Calculations on MnCuZn2 (Pmmm, orthorhombic) with PBEsol yield a conventional cell volume (Z = 1) of 50.02 Å³.

With GAM, we obtain for Mo3S4 (R-3) a conventional cell volume (hexagonal axes) of 814.4 Å³, a number of atoms in the cell of 42 and a volume per atom of 19.39 Å³.

Calculations on Y2ZnAl (Fm-3m) with r2SCAN yield a conventional cell volume (16 atoms) of 370.7 Å³ and a volume per atom of 23.17 Å³.

Calculations on TbCo4B4 (P4_2/nmc, tetragonal) with PBE yield a conventional cell volume of 175.1 Å³ and a number of formula units Z of 2.

With r2SCAN+rVV10, we obtain for Na12Cd7In (R-3, rhombohedral) a conventional cell volume (hexagonal axes, Z = 3) of 1652 Å³ and a volume per atom of 27.54 Å³.

With SevenNet-0 (machine-learned potential), we obtain for CdSnP2 (cadmium tin diphosphide) (Amm2, orthorhombic) a conventional cell volume of 847.8 Å³ and a number of atoms in the cell of 32.

Calculations on CsYTe3O8 (R-3) with vdW-DF2 yield a conventional cell volume (hexagonal axes) of 1492 Å³, a number of formula units Z of 6 and a volume per atom of 19.13 Å³.

Calculations on Sr3In2Ge (Cmcm, orthorhombic) with r2SCAN+rVV10 yield a conventional cell volume of 795.4 Å³ and a number of atoms in the cell of 24.